DFT results

Li (100) [Im-3m]/Fe3Al2Si4 (010) [Cmcm]
functional: r2SCAN+rVV10
W_sep: 2.28 J/m^2
minimum interfacial distance: 2.38 Å
contact potential difference Φ(Li) − Φ(Fe3Al2Si4): -2.07 eV

bilayer Nb3Cl8
functional: r2SCAN+rVV10
work of separation W_sep: 0.231 J/m^2
in-plane interlayer spring constant per unit area (k∥): 12.3 GPa/nm
interlayer distance between facing atomic planes: 2.955 Å

MgF2 (110) [P42/mnm]/ZnTe (110) [F-43m]
functional: r2SCAN+rVV10
W_sep: 0.213 J/m^2
minimum interfacial distance: 2.28 Å
interfacial dipole: -0.243 eV

diamond-type C (001) with a Cu3Au (111) overlayer
functional: r2SCAN+rVV10
remark: this method failed its lab check
W_sep: 2.38 J/m^2
work of adhesion (capped at twice the metal surface energy): 2.38 J/m^2
contact angle: 63 °

ThSiO4 (100) [I41/amd]/GeTe (111) [Fm-3m]
functional: r2SCAN+rVV10
W_sep: 0.42 J/m^2
minimum interfacial distance: 2.07 Å
interfacial dipole: -0.66 eV

TiO2 (100) [P42/mnm]/SrMg2As2 (0001) [P-3m1]
functional: r2SCAN+rVV10
W_sep: 0.696 J/m^2
minimum interfacial distance: 2.03 Å
interfacial dipole: 1.04 eV

RuIn3 (101) [P42/mnm]/ZnSe (110) [F-43m]
functional: r2SCAN+rVV10
W_sep: 0.88 J/m^2
minimum interfacial distance: 2.46 Å
interfacial dipole: -1.14 eV

P63/mmc V2AlC(0001) on P63/mmc Zn(0001)
functional: r2SCAN+rVV10
W_sep: 3.30 J/m^2
minimum interfacial distance: 2.49 Å
contact potential difference Φ(V2AlC) − Φ(Zn): 0.527 eV

Pm-3m FeCo(110) on P63/mmc WSe2(0001)
functional: r2SCAN+rVV10
remark: this method failed a lab check: work of separation
W_sep: 0.97 J/m^2

GeS (100) [Pnma]/BiF3 (100) [Pnma]
functional: r2SCAN+rVV10
W_sep: 0.47 J/m^2
minimum interfacial distance: 2.75 Å
interfacial dipole: -0.23 eV

ScSi (010) [Cmcm]/WS2 (0001) [P63/mmc]
functional: r2SCAN+rVV10
remark: this method failed a lab check: work of separation
W_sep: 0.87 J/m^2

LaBr3 (10-10) [P63/m]/BaAl2O4 (0001) [P6322]
functional: r2SCAN+rVV10
W_sep: 0.650 J/m^2
minimum interfacial distance: 2.12 Å
interfacial dipole: 1.58 eV

NbFeSb (110) [F-43m]/La2SiO5 (010) [P21/c]
functional: r2SCAN+rVV10
W_sep: 1.19 J/m^2
minimum interfacial distance: 2.00 Å
interfacial dipole: 1.27 eV

Ta (100) [Im-3m]/TaN (100) [Fm-3m], fit 2
functional: r2SCAN+rVV10
W_sep: 3.71 J/m^2
minimum interfacial distance: 2.13 Å
contact potential difference Φ(Ta) − Φ(TaN): 0.935 eV

WSe2 (0001) [P63/mmc]/Ba2BiSbO6 (11-20) [R-3]
functional: r2SCAN+rVV10
W_sep: 0.348 J/m^2
minimum interfacial distance: 2.96 Å
interfacial dipole: 0.0555 eV

I4/mmm In(101) on Fm-3m YP(100), fit 2
functional: r2SCAN+rVV10
W_sep: 0.921 J/m^2
minimum interfacial distance: 2.71 Å
contact potential difference Φ(In) − Φ(YP): -0.00640 eV